First-principles data

| Crystal | Space group | Theory | Result |
|---|---|---|---|
| Y3Ir4Ga4 | Immm, orthorhombic | PBE | unit cell volume (Z = 2) 415.6 Å³ |
| Rb3NaNi2Cl9 | P-3m1 | r²SCAN+U+rVV10 | volume of the unit cell 362.2 Å³; number of formula units Z 1; volume per atom 24.15 Å³ |